DFT results

## TiMoB2 (space group Amm2, No. 38)
first-order quasi-harmonic phonons in HSE06 (with r2SCAN's k-mesh correction) results
volume at 300 K with vibrations by HSE06: 10.20 Å³ per atom
share of the positive part of the expansion at 300 K that modes with a negative Grüneisen parameter cancel, by HSE06: 0.00 %